Computed values

Compound; Symmetry; Method; Formation energy [eV/atom]
Sb3GaS3Se3; R3; PBEsol; -0.24